Computed values

1. PuP₄O₁₂ [No. 12]: r²SCAN+U opposite-spin valence band edge below the VBM 0.09 eV, onset of opposite-spin states above the bottom of the conduction band 0.95 eV
2. CeBS₃ [No. 33]: r²SCAN opposite-spin valence band edge below the VBM 1.07 eV, onset of opposite-spin states above the bottom of the conduction band 0.62 eV
3. NbCaF₆ [No. 5]: r²SCAN opposite-spin valence band edge below the VBM 5.50 eV, onset of opposite-spin states above the bottom of the conduction band 0.45 eV
4. MgTiW(PO4)3 [Cc]: r²SCAN+U opposite-spin valence band edge below the VBM 0.85 eV, onset of opposite-spin states above the bottom of the conduction band 0.84 eV
5. Yb₂BaO₄ [No. 62]: r²SCAN opposite-spin valence band edge below the VBM 0.51 eV, onset of opposite-spin states above the bottom of the conduction band 2.50 eV
6. bobjonesite (VO(SO₄)·3H₂O): r²SCAN+U+rVV10 opposite-spin valence band edge below the VBM 1.59 eV, onset of opposite-spin states above the bottom of the conduction band 0.73 eV
7. C₁₂H₈Cl₂N₄Ni [No. 43]: r²SCAN+rVV10 opposite-spin valence band edge below the VBM 0.35 eV, onset of opposite-spin states above the bottom of the conduction band 0.01 eV
8. TiCr₃Mg₂S₈ [No. 166]: r²SCAN opposite-spin valence band edge below the VBM 1.45 eV, onset of opposite-spin states above the bottom of the conduction band 0.04 eV
9. CaCu3Ga2Sb2O12 [Pn-3]: r²SCAN+U opposite-spin valence band edge below the VBM 0.39 eV, onset of opposite-spin states above the bottom of the conduction band 0.08 eV
10. Li₄Ni₃FeP₄O₁₆ [No. 6]: r²SCAN+U opposite-spin valence band edge below the VBM 1.27 eV, onset of opposite-spin states above the bottom of the conduction band 0.09 eV
11. CrCd₂NaF₈ [No. 65]: r²SCAN+U opposite-spin valence band edge below the VBM 1.39 eV, onset of opposite-spin states above the bottom of the conduction band 0.31 eV
12. Ra2V3HP6O22 [P-1]: r²SCAN+U opposite-spin valence band edge below the VBM 1.76 eV, onset of opposite-spin states above the bottom of the conduction band 1.28 eV